Calculated properties

formula & symmetry & theory & magnetic moment per formula unit [μB] \\
\hline
TlPd$_{2}$F$_{5}$ & Imma, orthorhombic & DFT (r2SCAN) & 0.00 \\